First-principles data

AlGaSe₅ in I4̄
functional: r²SCAN+D3(BJ)-ATM
static dielectric constant κ: 22.5

two-layer Cu₃Te₂O₆Br₂
functional: r²SCAN+rVV10
remark: this method failed a lab check: normal stiffness
normal stiffness Kn: 41.4 GPa/nm